At the PET-OMAD-S (machine-learned potential) level, PbBi in C2/m (remark: doubtful: it relaxed to a cell whose proportions differ from the given one's by over 8%) shows a cell volume (Z = 8) of 527.0 Å³. According to r2SCAN meta-GGA, HgZnSe2 in Ibam has a volume of the unit cell of 409.8 Å³ and a number of formula units Z of 4. At the PET-OMat-S+D3(BJ) (machine-learned potential) level, WSSe in P3m1 shows a volume of the conventional unit cell (Z = 4) of 224.8 Å³ and a volume per atom of 18.73 Å³. According to MS1, Pb2CaSbBr2Cl in P4/mmm has a unit cell volume of 240.3 Å³, a number of atoms in the cell of 7 and a volume per atom of 34.33 Å³. At the r2SCAN meta-GGA level, KGaCr2O8 in C2/m shows a unit cell volume (Z = 2) of 354.7 Å³ and a volume per atom of 14.78 Å³. According to r²SCAN+U, CsMnF4 in Pbam has a unit-cell volume of 200.9 Å³ and a number of atoms in the cell of 12. According to r2SCAN meta-GGA, beta-BaMo2TeO9 has a unit cell volume (Z = 2) of 368.9 Å³. According to r²SCAN+rVV10, CrNb3Se8 in P-3m1 has a cell volume V of 265.6 Å³ and a number of formula units Z of 1. At the PET-OMat-S+D3(BJ) (machine-learned potential) level, Sc6In2GaN9 in P-31m shows a unit-cell volume of 204.9 Å³ and a number of atoms in the cell of 18. At the WC level, PtAgZn2 in Fm-3m shows a cell volume of 233.5 Å³, a number of atoms in the cell of 16 and a volume per atom of 14.59 Å³. According to r2SCAN meta-GGA, Na3Hg2F8 in C2/m has a unit cell volume (26 atoms) of 372.6 Å³. At the r²SCAN+rVV10 level, Ca5Au4Te3 in P-3m1 shows a unit cell volume (Z = 1) of 331.8 Å³. At the DFT (PBE) level, CuCa2GaSe4 in I-42m shows a unit-cell volume of 460.3 Å³ and a number of formula units Z of 2. According to revPBE, CaV2O6 (calcium metavanadate) in C2/m (remark: it relaxed far from the starting structure) has a unit cell volume (18 atoms) of 290.9 Å³. At the vdW-DF-cx level, YCl3 in C2/m shows a conventional cell volume (16 atoms) of 492.8 Å³. At the r2SCAN meta-GGA level, IrAu4Zn5 in Amm2 shows a unit-cell volume of 304.2 Å³ and a number of atoms in the cell of 20. At the rVV10 level, Cd5HgS4Se2 in C2 shows a conventional cell volume (24 atoms) of 579.9 Å³ and a volume per atom of 24.16 Å³. According to r²SCAN+SOC, Ti4ZnSiC2 in P-6m2 has a unit-cell volume of 106.2 Å³ and a number of atoms in the cell of 8. According to Stillinger-Weber (force field), CdHg4Se5 in I-4m2 has a cell volume of 561.1 Å³ and a number of formula units Z of 2. According to r2SCAN meta-GGA, YCuS2 in P2/m has a cell volume (Z = 2) of 163.4 Å³. At the r²SCAN+rVV10 level, GaAl2MoTe6 in P1 shows a cell volume of 2508 Å³, a number of formula units Z of 8 and a volume per atom of 31.35 Å³. At the rVV10 level, LiBaB9O15 in R-3c shows a cell volume V (hexagonal axes, 156 atoms) of 1814 Å³. According to r2SCAN meta-GGA, AlSiAsO6 in P4_2nm has a volume of the unit cell of 153.2 Å³ and a number of atoms in the cell of 18. According to SevenNet-l3i5 (machine-learned potential), Mg2Sn2GeO8 in C2 has a volume of the conventional unit cell of 317.0 Å³, a number of atoms in the cell of 26 and a volume per atom of 12.19 Å³. At the r2SCAN meta-GGA level, WSi2 (tungsten disilicide) in C222 shows a cell volume of 642.7 Å³ and a number of formula units Z of 16. At the r2SCAN meta-GGA level, ThMn2Ge2 in I4/mmm shows a unit-cell volume (10 atoms) of 188.6 Å³. According to DFT (PBEsol), Zr4AgAl3 in Pmmm has a unit cell volume (8 atoms) of 151.1 Å³. At the DFT (PBEsol) level, Pb5SSe4 in C2/m shows a volume of the conventional unit cell of 557.0 Å³ and a number of atoms in the cell of 20. At the r2SCAN meta-GGA level, zinc blende boron nitride shows a unit cell volume (8 atoms) of 47.04 Å³ and a volume per atom of 5.880 Å³. At the MACE-MPA-0 (machine-learned potential) level, BSbO4 in I4_1/amd shows a unit cell volume (24 atoms) of 223.1 Å³. At the DFT (PBEsol) level, Li2PdH6 in Fm-3m shows a unit cell volume of 281.5 Å³ and a number of formula units Z of 4. According to GFN1-xTB (tight binding), TiS (titanium(II) sulfide) in P-62m (remark: doubtful: it relaxed to a cell whose proportions differ from the given one's by over 8%) has a volume of the unit cell of 111.8 Å³ and a number of formula units Z of 3.